First-principles data

We ran r²SCAN+rVV10 on triclinic PbIrF$_7$ (P-1) and found that its electron occupation of the 2p subshell per fluorine atom is 5.5 and its mean energy of the filled fluorine 2p states measured from the valence band edge is -4.13 eV.